Crystal & Symmetry & Theory & Remark & Net moment per formula unit [μB] \\
\hline
BaFeSeO₆ & P312, No. 149 & DFT (r2SCAN) & doubtful; another spin order may be lower & 2.00 \\
VHfTaS6 & P3m1 & PBE+D3(BJ) & another spin order may be lower & 1.04 \\
hexagonal BaMo$_2$N$_4$ & No. 190 & DFT (r2SCAN) & - & 0.00 \\
Pd3Co & P63/mmc & DFT (r2SCAN) & - & 3.16 \\
tetragonal VGeSb & No. 129 & DFT (r2SCAN) & - & 0.00 \\
beta-NaFeO2-type CdGeN$_2$ & - & DFT (r2SCAN) & - & 0.00 \\
W2As4Te3Se & Pm & r2SCAN+rVV10 & - & 0.00 \\
Mn2AlInN & P4/mmm & DFT-PBEsol & another spin order may be lower & 5.28 \\
tetragonal TaO(AsO$_4$) & No. 92 & DFT (r2SCAN) & - & 0.00 \\
Ga7FeN & I4mm & DFT (r2SCAN) & another spin order may be lower & 3.05 \\
MnVO4 & C2/c & DFT-PBE & - & 0.00 \\
hexagonal Co$_3$N & No. 182 & HISS & doubtful: the cell isn't fully relaxed; other calculations of this phase find no net moment & 6.27 \\
NaCo₂Se₂ & I4/mmm, No. 139 & DFT-PBEsol & - & 1.84 \\
monoclinic Tl$_2$FeBr$_2$F$_2$ & No. 12 & r2SCAN+U+rVV10 & - & 0.00 \\
tetragonal Na$_2$MgGeTe$_4$ & No. 82 & r2SCAN+rVV10 & - & 0.00 \\
tetragonal HfNi$_3$H$_4$ & No. 121 & DFT (r2SCAN) & - & 0.00 \\
trigonal Zn$_2$V$_2$Nb$_2$O$_9$ & No. 165 & PBE+U & - & 0.00 \\
monoclinic AmS$_2$ & No. 11 & hybrid DFT (HSE06) & not the ground state & 0.00 \\
trigonal IrNiCu & No. 156 & DFT (r2SCAN) & another spin order may be lower & 0.98 \\
orthorhombic Zr$_3$AlC & No. 63 & DFT (r2SCAN) & - & 0.00 \\
Sr3HfTiMnO9 & P3m1 & hybrid DFT (HSE06) & another spin order may be lower & 3.0 \\
tetragonal ScZrTa$_3$C$_5$ & No. 107 & DFT (r2SCAN) & - & 0.00 \\
cubic CsMnH$_3$ & No. 221 & DFT-PBEsol & - & 0.00 \\
rhombohedral Ti$_2$Cr$_2$CN$_3$ & No. 166 & TASK & other calculations of this phase find no net moment & 4.98 \\
trigonal CaMn$_2$Se$_3$ & No. 164 & DFT-PBEsol & not the ground state & 9.69 \\
triclinic Li$_3$Ga(BO$_3$)$_2$ & No. 2 & DFT (r2SCAN) & - & 0.00 \\
orthorhombic RaSrNi$_2$Si$_2$ & No. 20 & DFT (r2SCAN) & - & 0.00 \\
tetragonal La$_2$H$_5$ & No. 141 & r2SCAN+rVV10 & - & 0.00 \\
monoclinic BiPtTiO$_6$ & No. 5 & HSE06+D3 & - & 0.00 \\
tetragonal CsAu & No. 137 & DFT (r2SCAN) & - & 0.00 \\
monoclinic YInZrO$_5$ & No. 9 & DFT (r2SCAN) & - & 0.00 \\
Mn3PO7 & R3m & AM05 & another spin order may be lower & 12.00 \\